When C4H5N3Se5 [P-1] is calculated with rVV10, the cell volume V is 532.4 Å³ and the number of atoms in the cell is 34.
When Rh3Ni3Cu2Al8 [P4/mmm] is calculated with PBEsol, the volume of the unit cell is 201.2 Å³ and the number of formula units Z is 1.